GGA-PBEsol predicts that Au2InAlS2Se2 (C2) (-2% biaxial strain in the (010) plane) has a mean high-frequency relative permittivity of 8.581 and a static refractive index n(0) averaged over directions of 2.929.
r²SCAN predicts that LaY7O12 (I212121) (at 600 K) has a phonon frequency below which 50% of the heat is carried of 51 cm^-1 and a phonon frequency below which 90% of the heat is carried of 124 cm^-1.
r²SCAN gives ZrRh2Ag (P4/mmm) an ε<sub>2</sub> at 3 eV excluding the intraband (Drude) term of 25 and an ε<sub>2</sub> at 5 eV excluding the intraband (Drude) term of 6.8.
r²SCAN+U gives UPu<sub>2</sub>F<sub>8</sub> (C2/m) a calculated E<sub>gap</sub> with SO coupling of 0.00 eV.